LaSc2O2N in P-3m1 was studied in DFT (r2SCAN), where its shear modulus equals 121 GPa, its Young's modulus equals 294 GPa, its Poisson ratio equals 0.21, its density equals 5.90 g/cm³, its hydrostatic bulk modulus equals 170 GPa and its universal anisotropy index equals 0.04.
YbAu2Si2 in I4/mmm was studied in DFT (r2SCAN) (remark: metallic, and in good metals electrons carry most of the heat), where its bulk over shear modulus equals 2.72, its longitudinal sound speed equals 3.86 km/s, its transverse sound speed equals 1.92 km/s, its mean sound speed equals 2.15 km/s, its Debye temperature equals 242 K and its minimum lattice thermal conductivity equals 0.61 W/(m K).
Zn2GaSbO6 in R3 (300 K) was studied in DFT (r2SCAN), where its median free path (heat carriers) equals 58 nm, its median speed (heat carriers) equals 3.6 km/s and its median lifetime (heat carriers) equals 13 ps.
Rb2Zn2Si8O19 in C2 was studied in r2SCAN shifted to the HSE06 gap, where its refractive index at long wavelengths equals 1.56, its electronic permittivity equals 2.42, its refractive index at 589 nm equals 1.57, its birefringence at long wavelengths equals 0.009, its birefringence at 589 nm equals 0.009 and its Abbe number equals 77.